Q: What does DFT (PBEsol) give for RbAlSe2O8 [P-3m1] (P = 8 GPa)?
A: The conduction-band effective mass is 0.50 m₀.

Q: What does DFT (r2SCAN) give for Li4TiSnO6 [C2]?
A: The conduction-band effective mass is 2.50 m₀.